{"formula": "hexagonal CdNa2O4Sn", "sg": "P-6m2, #187", "xc": "MACE-MPA-0 (machine-learned potential)", "unit cell volume (Z = 1) [Å³]": 123.5}
{"formula": "hexagonal NbPd6V", "sg": "P-6m2, #187", "xc": "MACE-MPA-0 (machine-learned potential)", "unit cell volume [Å³]": 122.8, "number of atoms in the cell": 8, "volume per atom [Å³]": 15.35}
{"formula": "orthorhombic GePt2Si", "sg": "Pmn21, #31", "xc": "GGA-PBE", "unit cell volume [Å³]": 129.5, "number of formula units Z": 2}
{"formula": "Mo2N3", "sg": "P63/mmc", "xc": "r²SCAN", "unit cell volume (10 atoms) [Å³]": 113.2}